rhombohedral TaB2 (tantalum diboride) (space group No. 166) / r2SCAN / elastic constant C13 118.8 GPa / elastic constant C33 737.5 GPa / elastic constant C44 212.5 GPa / Poisson's ratio (Hill average) 0.208 / longitudinal speed of sound in a polycrystal 6.955 km/s / transverse speed of sound in a polycrystal 4.221 km/s
hexagonal Pt6FeV2 (space group No. 189) / PBEsol (remark: not the ground state) / elastic constant C13 162.3 GPa / elastic constant C33 471.3 GPa / elastic constant C44 68.33 GPa / largest spin moment on one atom 2.793 μB / Poisson's ratio (Hill average) 0.337 / longitudinal speed of sound in a polycrystal 4.745 km/s